crystal & space group & theory & B [GPa] \\
\hline
MgSn(SO4)2 & C2/m & r²SCAN & 53.9 \\
Sn$_{3}$As$_{2}$Te$_{6}$ & R-3m & r2SCAN+rVV10 & 39.8 \\
Ba$_{3}$(PSe$_{4}$)(PO$_{4}$) & P-1 & r²SCAN & 34.8 \\
MgTi$_{4}$S$_{8}$ & R-3m & r²SCAN & 48.2 \\
LaFe$_{2}$Al$_{10}$ & Cmcm & r²SCAN & 84.6 \\
ScZr$_{2}$Al$_{2}$ & P4/mbm & r²SCAN & 97.9 \\